Calculated properties

La8Ir3Te4Se (space group R-3m); r2SCAN+rVV10; bare plasma frequency ω_pl: 2.25 eV; v_F,rms: 2.96 ×10⁵ m/s; interconnect figure of merit ρλ: 31.3 ×10⁻¹⁶ Ω m²; minimum plasma frequency: 1.89 eV; ω_p,max: 2.84 eV; best-axis ρλ: 22.1 ×10⁻¹⁶ Ω m²